Computed values

Task: estimate the DD-r2SCANH with spin-orbit coupling result for Bi2WO4(TeO3)2 [C2/c, monoclinic].
Answer: excess of the least direct gap over the band gap by DD-r2SCANH 0.17 eV

Task: estimate the LDA result for V2CrCo [P4/mmm, tetragonal].
Answer: magnetic moment 0.00 μB/atom

Task: estimate the SG4 result for Nb7Au [P4/mmm, tetragonal] (remark: doubtful: the average over energy may be far from the value at the Fermi level itself, and can even change the other way).
Answer: density of states within about 0.2 eV of the Fermi level 0.878 states/eV per atom

Task: estimate the HSE06 + SOC result for Ba2CaGa2As4 [C2/m].
Answer: undoped Seebeck coefficient (300 K) -405 μV/K, undoped Seebeck coefficient (600 K) -212 μV/K and undoped Seebeck coefficient (900 K) -151 μV/K

Q: What does HSE06 + SOC give for free holes in BaSr5Te6 [C2/m, monoclinic]?
A: The highest power factor over relaxation time (300 K) is 5.5 ×10¹⁰ W/(m K² s), the highest power factor over relaxation time (600 K) is 15 ×10¹⁰ W/(m K² s) and the highest power factor over relaxation time (900 K) is 26 ×10¹⁰ W/(m K² s).

Q: What does strained cells' stresses (r2SCAN+rVV10) give for ordered Sn0.5Ge0.5Se0.5S0.5 [R3m, rhombohedral]?
A: The longitudinal modulus, as AMSET was given it is 57 GPa.

As measured, MoO3 (Pnma) has a refractive index of 2.3.
Q: What does r2SCAN shifted to the HSE06 gap give for MoO3 [P6_3, hexagonal]?
A: The refractive index at 589 nm (across c) is 2.65 and the refractive index at 589 nm (along c) is 2.40.

Q: What does r2SCAN+rVV10 give for InI2 [Pnna, orthorhombic]?
A: The mean Bader basin volume (In) is 26.4 Å³ and the mean Bader basin volume (I) is 49.8 Å³.

Task: estimate the EV93 result for BaAs3 (010) [P2_1/c, monoclinic] (film thickness 7.8 Å).
Answer: surface electron affinity 3.44 eV

Q: What does r2SCAN give for LaPt4In6 [I-42m, tetragonal]?
A: The permittivity at 633 nm (ε1) is 17 and the permittivity at 633 nm (ε2) is 26.

Task: estimate the r2SCAN shifted to the HSE06 gap result for MnIn2AlS6 [C2/c, monoclinic].
Answer: calculated onset above band gap 0.15 eV, onset of direct absorption at 10 per μm 2.43 eV, direct absorption at 589 nm 7.9 per μm and efficiency of an ideal solar cell 0.5 μm thick by direct absorption 28.7 %

Task: estimate the r2SCAN result for Ti5NbRu4 [P4/mmm, tetragonal].
Answer: unscreened plasma energy of free electrons 4.17 eV, least unscreened plasma energy over polarisations 3.16 eV, lowest plasmon 10.75 eV, sunlight absorbed by an opaque piece 41 %, daylight through a 10 nm film 12 % and width of hyperbolic range 0.00 eV

Q: What does r2SCAN give for Zr10Al6O [P-31m, trigonal]?
A: The states at the Fermi level per eV per atom of its element (Zr 4d) is 1.02, the states at the Fermi level per eV per atom of its element (Al 3p) is 0.46 and the states at the Fermi level per eV per atom of its element (O 2p) is 0.094.

Q: What does r2SCAN give for GaCr3TiSe8 [R3m] (at 600 K)?
A: The frequency below which heat is carried (50%) is 41 cm-1 and the frequency below which heat is carried (90%) is 76 cm-1.

Q: What does r2SCAN give for Li2PdF6 [P4_2/mnm, tetragonal]?
A: The static dielectric constant is 6.2.

Q: What does r2SCAN+U give for ordered Hf0.5Ti0.5F3 [R-3m, rhombohedral]?
A: The density is 4.03 g/cm³.